According to r²SCAN, rhombohedral CuCo₈Zr₃ in R3m has a volume of the conventional unit cell (hexagonal axes, Z = 3) of 482.4 Å³ and a volume per atom of 13.40 Å³.
According to MACE-MPA-0 (machine-learned potential), Fe2CrO4 in Imma has a volume of the conventional unit cell (28 atoms) of 319.7 Å³.
According to r2SCAN+U+rVV10, WF4 in Fmmm has a volume of the conventional unit cell (Z = 4) of 250.4 Å³.
According to r2SCAN+rVV10, tetragonal Bi₂CuBa in P4/nmm has a volume of the conventional unit cell (8 atoms) of 242.6 Å³.
At the PBEsol level, tetragonal CdGeN₂ in I-42d shows a volume of the conventional unit cell of 207.6 Å³ and a number of atoms in the cell of 16.
At the r²SCAN level, trigonal CuMgNaF₆ in P312 shows a volume of the conventional unit cell (9 atoms) of 109.8 Å³.
At the r2SCAN+D4 level, cubic ReSi in P2₁3 shows a volume of the conventional unit cell of 107.7 Å³ and a number of formula units Z of 4.
At the PBE level, defect chalcopyrite In₂HgTe₄ in I-4 shows a volume of the conventional unit cell of 519.0 Å³ and a number of formula units Z of 2.